Calculated properties

Calculations on YTaAs in I4/mmm (+1.5% biaxial strain in the (001) plane) with DFT (LDA) yield a DOS within ~0.2 eV of E_F of 0.658 states/eV per atom.

With DFT (LDA), we obtain for Al2CoGe2 in C2/m a DOS within ~0.2 eV of E_F of 0.344 states/eV per atom.

Calculations on AgCu5P in P4/mmm (+2.4% biaxial strain in the (100) plane) with DFT (r2SCAN) yield a DOS within ~0.2 eV of E_F of 0.334 states/eV per atom, an elastic strain energy of 6.360 meV atom⁻¹ and a mean in-plane normal stress in the tension-positive convention of 3.355 GPa.

Calculations on a (110)-oriented film of Zn2AuLa3 (thickness ~8 Å, Hg replacing the outermost Au atoms) with hybrid DFT (HSE06) yield a DOS within ~0.2 eV of E_F of 0.811 states/eV per atom.

Calculations on HfVS3Se in P3m1 with DFT (LDA) yield a DOS within ~0.2 eV of E_F of 0.376 states/eV per atom, a near-E_F spin polarization of 18.13 % and a largest atomic spin magnetic moment of 0.793 μ_B.

With HSEsol, we obtain for ordered Hf0.5Zr0.5Cu2 in F-43m a DOS within ~0.2 eV of E_F of 0.609 states/eV per atom.

Calculations on Pd5Ti3 in P4/mmm (pressure: 20 GPa) with rev-vdW-DF2 yield a DOS within ~0.2 eV of E_F of 0.640 states/eV per atom.

With rev-vdW-DF2, we obtain for Ge2TeSe6 in C2/m ((010) biaxial strain, ε = -0.8%) a DOS within ~0.2 eV of E_F of 0.241 states/eV per atom, an elastic strain energy of 0.740 meV atom⁻¹ and a mean in-plane normal stress in the tension-positive convention of -0.542 GPa.

With PBEsol+D3(BJ), we obtain for Zn3Sr2 in P-3m1 a DOS within ~0.2 eV of E_F of 0.796 states/eV per atom.

With vdW-DF-C09, we obtain for the (001) face of Cu4Ni3Hf2 in C2/m (slab thickness = 18.1 Å) a DOS within ~0.2 eV of E_F of 0.512 states/eV per atom.

With DFT (r2SCAN), we obtain for CuRuMo in I4mm (in the unit cell of TaRuCu) a DOS within ~0.2 eV of E_F of 1.156 states/eV per atom, an avg. Fermi velocity v_F of 2.159 10⁵ m/s, an unscreened plasma energy averaged over polarisation directions of 3.646 eV, a Drude plasma frequency for light polarized in the basal plane of 3.764 eV, an intraband plasma frequency ω_p (E ∥ c) of 3.400 eV and a ρ_0λ averaged over transport directions of 10.57 10⁻¹⁶ Ω m².

With LDA (VWN), we obtain for ordered W0.5Mo0.5Rh in Pmmm a DOS within ~0.2 eV of E_F of 0.523 states/eV per atom.